Formula  Space group  Functional  Result
BePbSeS  Pmm2  SevenNet-l3i5 (machine-learned potential)  cell volume (Z = 1) 96.83 Å³; volume per atom 24.21 Å³
ReSSe  P63mc  LDA  cell volume 105.2 Å³; number of atoms in the cell 6; volume per atom 17.53 Å³
lithium chromium tin oxide Li2Cr3SnO8  R-3m  r2SCAN  cell volume (hexagonal axes) 445.6 Å³; number of formula units Z 3
YCr2H6  Pmma  PBEsol  cell volume 139.1 Å³; number of atoms in the cell 18
thulium manganese oxide TmMn2O6  P-31m  r2SCAN  cell volume 97.74 Å³; number of atoms in the cell 9
ordered Cd0.5Hg0.5S  R3m  r2SCAN  cell volume (hexagonal axes) 308.5 Å³; number of atoms in the cell 12
MnGa2Al6  P-62m  AM05  cell volume (Z = 1) 138.2 Å³
C14 ZrAl2  -  r2SCAN  cell volume (12 atoms) 211.0 Å³
tetragonal USi2  -  r2SCAN+D3  cell volume (Z = 4) 220.3 Å³
nickel oxide NiO2  Pnma  r2SCAN+U+rVV10  cell volume (12 atoms) 106.4 Å³
Ba3Zn6Al3SiGe2  C2  r2SCAN  cell volume (30 atoms) 648.9 Å³; volume per atom 21.63 Å³
Hf2Mn  I4/mmm  r2SCAN  cell volume 106.9 Å³; number of formula units Z 2